r2SCAN meta-GGA run on Hf5Zn3 in P4/mmm, -3% biaxial strain in the (001) plane finished: average in-plane stress (tensile positive) = -3.000 GPa